[DD-RSH-CAM] tetragonal BaSi2P2 [P4_2mc], Se_P center: transition level ε(+1/0) measured from the VBM = 1.28 eV, transition level ε(+1/0) measured down from the CBM = 0.04 eV
[r²SCAN+rVV10] monoclinic Cs6AgAu2I3 (cesium silver gold iodide) [C2/m]: average volume per atom = 52.0 Å3/atom